ZrSI (Cmcm), (010) surface | r²SCAN+rVV10 | work function: 4.79 eV
BaSr₂Zn (110) surface (#123), t_film = 8.4 Å | optB88-vdW | work function: 1.10 eV
LaRhPdIn₂ (100) surface (#129), t_film = 6.8 Å | vdW-DF3-opt1 | work function: 3.89 eV
Ti₃AlC₄ (210) surface (#221), top layer TiAlC₂, then Ti₂C₂ | r²SCAN | work function: 4.79 eV
Zr₅Hg₃ (104) surface (#123) | r²SCAN | work function: 4.20 eV
Ba2CaBiO6 (R-3), (11-20) surface, 12.3 Å film | r²SCAN | work function: 6.16 eV
Sr₄Mg₃Zn₂, thin (110)-oriented layer, approximately 8 Å thick, indexed in the ordered unit cell, with In on the outermost Zn sites | HSE | work function: 2.84 eV
4H-BaRhO₃ (101̄0) surface, top layer half a plane of Ba₂O₂, then 2 O | r²SCAN | work function: 3.45 eV
RhPt₃ (112̄0) surface (#166), t_film = 8.2 Å | GGA-PBEsol | work function: 5.34 eV
DyCoC (100) surface (#131), top layer Co₂C, then Dy₂C | r²SCAN | work function: 4.39 eV
La₂RhAu (100) surface (#38), top layer LaRh, then LaAu | r²SCAN | work function: 2.71 eV
Mg₂Zn₂Al (100) surface (#127), t_film = 13.2 Å | LDA | work function: 3.97 eV